| Compound | Space group | System | Theory | Result |
|---|---|---|---|---|
| GaMgLa | P-62m, no. 189 | neutral missing Ga atom, 1a site (0, 0, 0), Ga-rich conditions | r²SCAN | formation energy of the unrelaxed defect 2.50 eV |
| SnBaSi3O9 | P-6c2, no. 188 | neutral missing O atom, Wyckoff position 12l (0.09, 0.41, 0.11), in the O-rich limit | r²SCAN | formation energy of the unrelaxed defect 5.98 eV; change in total magnetic moment 0.0 μ_B |
| parsonsite (Pb2UO10P2) | - | neutral missing U atom, at the U-rich extreme | r²SCAN | formation energy of the unrelaxed defect 22.70 eV; change in total magnetic moment 2 μ_B |
| In2Sr4N | I4_1/amd, no. 141 | neutral missing N atom, at the N-rich extreme | r²SCAN | formation energy of the unrelaxed defect 3.01 eV |